Task: estimate the SevenNet-0 (machine-learned potential) result for Hf₂AlC MAX phase [P6₃/mmc, No. 194].
Answer: volume of the conventional unit cell 134.8 Å³ and number of formula units Z 2

Q: What does r²SCAN give for GdAsO3 [P21/c]?
A: The conventional cell volume (20 atoms) is 259.6 Å³ and the volume per atom is 12.98 Å³.

Task: estimate the r²SCAN result for H3 Rh9 Th1 Y2 [P3̄m1, No. 164].
Answer: volume of the unit cell 204.3 Å³ and number of atoms in the cell 15

Task: estimate the r²SCAN result for Al1 Ni4 Sr1 [Cmmm, No. 65].
Answer: volume of the unit cell 177.1 Å³, number of atoms in the cell 12 and volume per atom 14.76 Å³

Task: estimate the rev-vdW-DF2 result for As4 Cs1 F1 O6 [Pm, No. 6].
Answer: volume of the unit cell (12 atoms) 239.0 Å³ and volume per atom 19.92 Å³

Q: What does PBEsol+D3 give for Hg5PbS3Se3 [P3m1]?
A: The conventional cell volume is 325.9 Å³ and the number of atoms in the cell is 12.

Task: estimate the r2SCAN+U result for FeGaO3 [Pna21].
Answer: volume of the unit cell (Z = 4) 192.6 Å³ and volume per atom 9.630 Å³

Task: estimate the r2SCANh result for Ba8Pt8WTe7O48 [P312].
Answer: cell volume 1104 Å³ and number of formula units Z 1

Q: What does PBE+D3 give for dolomite-type CdMgC2O6 [R-3]?
A: The cell volume (hexagonal axes) is 323.0 Å³ and the number of atoms in the cell is 30.

Q: What does GGA-PBEsol give for Ag5 Ca1 La4 [P4/mmm, No. 123]?
A: The volume of the unit cell is 260.3 Å³ and the number of atoms in the cell is 10.

Task: estimate the MEAM (force field) result for Fe5Co2Ni [P4/mmm].
Answer: unit-cell volume 185.6 Å³, number of formula units Z 2 and volume per atom 11.60 Å³

Q: What does r²SCAN give for Cu1 O3 Y1 [R3̄c, No. 167]?
A: The conventional cell volume (hexagonal axes) is 318.3 Å³ and the number of formula units Z is 6.

Task: estimate the BLYP result for Hg3 Se2 Te1 [Cmc2₁, No. 36].
Answer: cell volume V (Z = 4) 857.1 Å³ and volume per atom 35.71 Å³

Q: What does GGA-PBEsol give for MgIrRuFeC [Pmmm] (remark: not the ground state)?
A: The unit cell volume is 61.58 Å³ and the number of formula units Z is 1.

Q: What does r²SCAN give for Na2 Pt1 Si2 [P3̄m1, No. 164]?
A: The cell volume is 143.2 Å³ and the number of atoms in the cell is 5.

Q: What does r²SCAN give for As3 Ga2 In3 P2 [R3m, No. 160]?
A: The cell volume V (hexagonal axes, 30 atoms) is 752.6 Å³ and the volume per atom is 25.09 Å³.

Task: estimate the PET-OMat-S (machine-learned potential) result for Ge5 Pb1 Si2 [P3m1, No. 156].
Answer: cell volume V (8 atoms) 199.9 Å³

Q: What does r2SCAN+rVV10 give for As35 Ga18 In17 Mn1 S1 [Pm, No. 6]?
A: The cell volume (Z = 1) is 1804 Å³.

Q: What does r²SCAN give for Al2 Mo2 V3 [R3̄m, No. 166]?
A: The cell volume V (hexagonal axes, 21 atoms) is 303.5 Å³ and the volume per atom is 14.45 Å³.

Q: What does r2SCAN+D3(BJ) give for Mg2 Pd3 Sn1 [P3̄m1, No. 164]?
A: The conventional cell volume (6 atoms) is 96.20 Å³.

Task: estimate the PET-OMAD-S (machine-learned potential) result for Ca1 Cl3 Cs1 [P4/mbm, No. 127].
Answer: unit-cell volume (Z = 2) 305.3 Å³

Q: What does PET-MAD-S 1.6 (machine-learned potential) give for Al1 As1 In1 Sb1 [R3m, No. 160]?
A: The cell volume (hexagonal axes, 12 atoms) is 343.4 Å³ and the volume per atom is 28.62 Å³.

Task: estimate the GGA-PBEsol result for Si1 Sn1 [R3̄m, No. 166].
Answer: cell volume V (hexagonal axes) 320.3 Å³ and number of formula units Z 6

Q: What does r2SCAN+U give for Li2 Mn3 O8 Rb3 [P2, No. 3]?
A: The unit cell volume is 279.4 Å³ and the number of formula units Z is 1.

Q: What does PET-OMat-S (machine-learned potential) give for Cd1 Mn1 Se2 [Pm, No. 6]?
A: The conventional cell volume is 111.0 Å³, the number of formula units Z is 1 and the volume per atom is 27.75 Å³.

Task: estimate the HSEsol result for N2 Na2 Ti1 [I4̄2d, No. 122].
Answer: conventional cell volume (Z = 4) 262.2 Å³ and volume per atom 13.11 Å³

Q: What does optB88-vdW give for Al1 Ge2 Ti3 [P6₃/mmc, No. 194]?
A: The unit cell volume (Z = 2) is 219.2 Å³ and the volume per atom is 18.27 Å³.

Q: What does PET-OMat-S (machine-learned potential) give for Ga1 Hf6 In1 N1 [F4̄3m, No. 216]?
A: The cell volume (Z = 4) is 687.0 Å³ and the volume per atom is 19.08 Å³.

Q: What does r²SCAN give for N5 Sc4 Ta1 [C2/m, No. 12]?
A: The unit-cell volume is 221.4 Å³, the number of atoms in the cell is 20 and the volume per atom is 11.07 Å³.

Q: What does r2SCAN+rVV10 give for As2 Ba2 Sn1 [P2₁/c, No. 14]?
A: The volume of the conventional unit cell (Z = 4) is 663.6 Å³ and the volume per atom is 33.18 Å³.

Task: estimate the r²SCAN result for Ag5 Sb1 Se4 [Immm, No. 71].
Answer: unit cell volume (Z = 2) 473.8 Å³ and volume per atom 23.69 Å³

Q: What does r²SCAN give for Al2 Si1 Te1 [I4̄2d, No. 122]?
A: The unit cell volume is 422.1 Å³ and the number of formula units Z is 4.